Computed values

Q: What does PET-OMAD-S (machine-learned potential) give for As5 Ga1 In4 (space group R3m, No. 160)?
A: The unit-cell volume (hexagonal axes) is 815.6 Å³ and the number of atoms in the cell is 30.

Task: estimate the DFT (r2SCAN) result for Ba2 Cu6 Ga1 Si1 (space group R3̄m, No. 166).
Answer: unit-cell volume (hexagonal axes) 581.1 Å³ and number of atoms in the cell 30

Q: What does hybrid DFT (HSE06) give for Cs4 Na2 P1 Sb1 (space group P6̄m2, No. 187)?
A: The unit-cell volume is 342.6 Å³ and the number of atoms in the cell is 8.

Task: estimate the DFT (r2SCAN) result for Au1 Sc1 Si1 (space group P6₃mc, No. 186).
Answer: unit-cell volume (Z = 2) 106.7 Å³ and volume per atom 17.78 Å³

Q: What does MACE-MPA-0 (machine-learned potential) give for Ge8 Si7 Sn1 (space group F4̄3m, No. 216)?
A: The unit-cell volume is 1439 Å³ and the number of formula units Z is 4.

Q: What does PET-OMat-S (machine-learned potential) give for P2 Ti2 Y1 Zr1 (space group I4mm, No. 107)?
A: The unit-cell volume (Z = 2) is 211.9 Å³.

Q: What does DFT-PBE give for Cr1 O8 Ti1 V2 (space group C2/m, No. 12)?
A: The unit-cell volume is 291.4 Å³, the number of atoms in the cell is 24 and the volume per atom is 12.14 Å³.

Task: estimate the AM05 result for In3AlAs4 (space group P3m1).
Answer: unit-cell volume 217.9 Å³ and number of formula units Z 1

Q: What does rev-vdW-DF2 give for Bi2 Ge1 S2 Te2 (space group R3m, No. 160)?
A: The unit-cell volume (hexagonal axes, Z = 3) is 578.2 Å³.

Q: What does PET-OMat-S (machine-learned potential) give for Mn1 Zn1 (space group Pm3̄m, No. 221) (remark: not the ground state)?
A: The unit-cell volume (2 atoms) is 27.22 Å³.

Q: What does DFT-PBEsol give for Mg2 S3 Se1 Zn2 (space group R3̄m, No. 166)?
A: The unit-cell volume (hexagonal axes) is 413.6 Å³ and the number of formula units Z is 3.

Q: What does DFT (r2SCAN) give for Al7 Ga1 N8 (space group Cmmm, No. 65)?
A: The unit-cell volume is 267.7 Å³ and the number of formula units Z is 2.

Q: What does Stillinger-Weber (force field) give for Se1 Te1 Zn2 (space group P3m1, No. 156)?
A: The unit-cell volume is 102.6 Å³, the number of atoms in the cell is 4 and the volume per atom is 25.64 Å³.

Task: estimate the SevenNet-0 (machine-learned potential) result for ZrS (space group P4/nmm).
Answer: unit-cell volume (4 atoms) 73.76 Å³ and volume per atom 18.44 Å³

Task: estimate the r2SCAN+rVV10 result for Ge1 Se2 (space group P3̄m1, No. 164).
Answer: unit-cell volume 69.00 Å³, number of atoms in the cell 3 and volume per atom 23.00 Å³

Task: estimate the r2SCANh result for wurtz-kesterite Li₂ZnSnSe₄.
Answer: unit-cell volume (16 atoms) 396.5 Å³

Q: What does PET-MAD-S 1.6+D3(BJ) (machine-learned potential) give for Fr3KBr4 (space group Cmmm) (remark: doubtful: it relaxed to a cell whose proportions differ from the given one's by over 8%)?
A: The unit-cell volume (Z = 2) is 740.8 Å³.

Q: What does DFT (r2SCAN) give for Mn2 P1 (space group I4/mcm, No. 140)?
A: The unit-cell volume is 126.9 Å³, the number of atoms in the cell is 12 and the volume per atom is 10.57 Å³.

Task: estimate the r2SCAN+D3(BJ) result for Se2 Te6 Ti1 Zr3 (space group P2/m, No. 10).
Answer: unit-cell volume 346.1 Å³ and number of atoms in the cell 12

Task: estimate the r2SCAN+rVV10 result for H2 I4 La1 Nd1 (space group P6̄m2, No. 187).
Answer: unit-cell volume 233.4 Å³ and number of formula units Z 1

Task: estimate the DFT-PBE result for rhombohedral GaF₃.
Answer: unit-cell volume (hexagonal axes) 300.5 Å³ and number of atoms in the cell 24

Q: What does DFT-PBEsol give for As2 In3 P1 (space group P3m1, No. 156)?
A: The unit-cell volume is 327.6 Å³ and the number of formula units Z is 2.

Task: estimate the DFT (LDA) result for Y2Sc4AlInN8 (space group Fmmm).
Answer: unit-cell volume 739.7 Å³ and number of formula units Z 4

Task: estimate the r2SCAN+rVV10 result for S2 Sr1 Y1 (space group P4/nmm, No. 129).
Answer: unit-cell volume (8 atoms) 189.3 Å³

Q: What does MACE-MPA-0 (machine-learned potential) give for Fe4Co3 (space group I4/mmm)?
A: The unit-cell volume (14 atoms) is 163.7 Å³ and the volume per atom is 11.70 Å³.

Task: estimate the vdW-DF2 result for Mo2 Se2 Te4 V1 (space group P3m1, No. 156).
Answer: unit-cell volume 252.8 Å³, number of atoms in the cell 9 and volume per atom 28.09 Å³

Q: What does DFT (r2SCAN) give for Cu1 Fe2 Li1 S4 (space group Fmm2, No. 42)?
A: The unit-cell volume (32 atoms) is 644.2 Å³.

Q: What does DFT (r2SCAN) give for Cd3 S2 Te1 (space group Cmc2₁, No. 36)?
A: The unit-cell volume (24 atoms) is 681.0 Å³ and the volume per atom is 28.38 Å³.

Q: What does DFT (r2SCAN) give for La1 O12 Sc4 Y3 (space group Pm, No. 6)?
A: The unit-cell volume is 250.6 Å³ and the number of atoms in the cell is 20.

Task: estimate the RPBE result for C1 Si1 (space group Imm2, No. 44).
Answer: unit-cell volume 219.3 Å³, number of atoms in the cell 20 and volume per atom 10.96 Å³

Task: estimate the PET-OMat-S+D3(BJ) (machine-learned potential) result for Mo1 S4 W1 (space group P6̄m2, No. 187).
Answer: unit-cell volume 105.4 Å³, number of formula units Z 1 and volume per atom 17.56 Å³

Task: estimate the DFT (r2SCAN) result for LaCuO3 (space group R-3c).
Answer: unit-cell volume (hexagonal axes, Z = 6) 344.3 Å³